Simulation summary

KSnP in P63mc / DFT-PBEsol / unit cell volume (Z = 2): 173.0 Å³ / volume per atom: 28.84 Å³